Computed values

formula  symmetry  method  CIELAB lightness  a* value  CIELAB b*  C*$_{ab}$
RuRh5Pt2  I4/mmm  r2SCAN  92  -1  2  2
Zr6CO  R32  r2SCAN  77  0.00  3  3
V15Ru  Pm-3m  r2SCAN  79  -1  2  2
barium indium zirconium oxide (Ba2InZrO6)  P4/mmm, no. 123  r2SCAN  26  -7  -12  14
orthorhombic MgNiIn$_{4}$  #63  r2SCAN  88  0.00  1  1
tetragonal Pt$_{5}$Cu$_{4}$Al  #123  r2SCAN  83  1  7  7
tetragonal Ti$_{4}$CrIr$_{3}$  #123  r2SCAN  77  -1  0.00  1
Hf2NiRhCu2Al2  P-4m2  r2SCAN  69  5  -3  6